Computed values

r2SCAN+rVV10 predicts that C7H10N2O6 [P2_1] has an average QTAIM atomic volume of C of 7.3 Å³, an average QTAIM atomic volume of H of 3.7 Å³, an average QTAIM atomic volume of O of 16.2 Å³ and an average QTAIM atomic volume of N of 13.6 Å³.
DFT-r2SCAN predicts that Fe3Co4Rh [P4/mmm] has an average QTAIM atomic volume of Fe of 10.8 Å³, an average QTAIM atomic volume of Co of 11.4 Å³ and an average QTAIM atomic volume of Rh of 15.7 Å³.
DFT-r2SCAN gives K3LiPtO4 [C2/c] an average QTAIM atomic volume of K of 19.1 Å³, an average QTAIM atomic volume of Li of 2.8 Å³, an average QTAIM atomic volume of Pt of 19.8 Å³ and an average QTAIM atomic volume of O of 16.4 Å³.
DFT-r2SCAN gives Sc2ZrCo [Pnma] an average QTAIM atomic volume of Sc of 13.6 Å³, an average QTAIM atomic volume of Zr of 25.4 Å³ and an average QTAIM atomic volume of Co of 28.2 Å³.
DFT-r2SCAN predicts that BaY4Zn5 [P4/mmm] has an average QTAIM atomic volume of Ba of 28.9 Å³, an average QTAIM atomic volume of Y of 17.8 Å³ and an average QTAIM atomic volume of Zn of 28.7 Å³.
DFT-r2SCAN predicts that Ca2CuGa7 [P4mm] has an average QTAIM atomic volume of Ca of 14.3 Å³, an average QTAIM atomic volume of Cu of 18.0 Å³ and an average QTAIM atomic volume of Ga of 20.3 Å³.
DFT-r2SCAN gives Ba3Ga2N4 [C2/c] an average QTAIM atomic volume of Ba of 24.3 Å³, an average QTAIM atomic volume of Ga of 10.2 Å³ and an average QTAIM atomic volume of N of 17.1 Å³.
DFT-r2SCAN gives Sc8PSe3S4 [R-3m] an average QTAIM atomic volume of Sc of 11.0 Å³, an average QTAIM atomic volume of P of 27.1 Å³, an average QTAIM atomic volume of Se of 28.4 Å³ and an average QTAIM atomic volume of S of 25.3 Å³.
r2SCAN+U gives SnMoF5 [C2/c] an average QTAIM atomic volume of Sn of 21.6 Å³, an average QTAIM atomic volume of Mo of 12.9 Å³ and an average QTAIM atomic volume of F of 14.4 Å³.
DFT-r2SCAN gives Gd3Mg3InGa2 [P-62m] an average QTAIM atomic volume of Gd of 21.4 Å³, an average QTAIM atomic volume of Mg of 8.3 Å³, an average QTAIM atomic volume of In of 48.9 Å³ and an average QTAIM atomic volume of Ga of 38.4 Å³.
DFT-r2SCAN gives EuFe2As2 [I4/mmm] an average QTAIM atomic volume of Eu of 20.3 Å³, an average QTAIM atomic volume of Fe of 12.9 Å³ and an average QTAIM atomic volume of As of 24.6 Å³.
DFT-r2SCAN gives KNaPdH4 [I-4m2] an average QTAIM atomic volume of K of 20.7 Å³, an average QTAIM atomic volume of Na of 11.3 Å³, an average QTAIM atomic volume of Pd of 28.9 Å³ and an average QTAIM atomic volume of H of 12.3 Å³.